Simulation summary

[PBEsol] In2Te5 (space group I4/m): unit cell volume (14 atoms) = 464.6 Å³
[PET-OMat-S (machine-learned potential)] tetragonal Sn7Ir2Ca (space group I4/mmm): cell volume (20 atoms) = 480.4 Å³, volume per atom = 24.02 Å³